Compound	Space group	Case	Theory	Remark	Result
platinum difluoride	P42/mnm, tetragonal	on the lattice of NiF2	mTASK	doubtful: a missing or small moment may come from starting with too little spin, or none	density of states within about 0.2 eV of the Fermi level 0.529 states/eV per atom
Pa2N3F	P42/mcm, tetragonal	-	DFT-r2SCAN	-	net magnetic moment 0.0 μB per atom
Ti8CO3	C2/m, monoclinic	-	DFT-r2SCAN	-	field gradient Vzz (C) 0.12 ×10²¹ V/m²; field gradient's asymmetry (C) 0.10
CdZnS2	Pna21, orthorhombic	-	DFT-r2SCAN	-	shear modulus 24.4 GPa; Young's modulus 65.5 GPa; Poisson ratio 0.34; density 4.51 g/cm³; hydrostatic bulk modulus 68.7 GPa; universal anisotropy index 0.19
Hf4TiMo	Amm2, orthorhombic	at 8 GPa	HSE12s	-	calculated band gap 0.0 eV
Rb2AuSbS4	Pbcm, orthorhombic	-	r2SCAN+rVV10	-	field gradient Vzz (Sb) -8.67 ×10²¹ V/m²; field gradient's asymmetry (Sb) 0.42; quadrupole coupling size (Sb) 114 MHz; highest NQR line (Sb) 33.1 MHz
AuInTe	P3m1	-	r2SCAN+rVV10	-	electrons per atom (filled shells, Au 5d) 9.6; band centre from the Fermi level (filled shells, Au 5d) -4.48 eV; electrons per atom (filled shells, In 5s) 1.4; band centre from the Fermi level (filled shells, In 5s) -5.11 eV; electrons per atom (filled shells, In 5p) 1.8; electrons per atom (filled shells, Te 5s) 1.8
Cu2MoSe4	I-42m, tetragonal	-	r2SCAN and r2SCAN+rVV10	-	highest polar longitudinal frequency 343 cm-1
RhAg3Zn4	P4/mmm, tetragonal	-	DFT-r2SCAN	-	mean Bader charge (Rh) -0.58 e; mean Bader charge (Ag) -0.27 e; mean Bader charge (Zn) 0.35 e
FeRh3Al2	P4/mmm, tetragonal	-0.8% biaxial strain in the (001) plane	PET-OMat-S (machine-learned potential)	-	energy relative to the unstrained cell 1.296 meV/atom; mean in-plane stress, positive in tension -1.897 GPa
Ba2Pd4InSb3	P-4m2, tetragonal	-	DFT-r2SCAN	-	width of hyperbolic range 0.00 eV; mean interband ε2 from 800 to 2500 nm 28
Na2GeTe4	P21/c	start: r²SCAN	GW (G₀W₀@r2SCAN)	-	calculated band gap 1.6 eV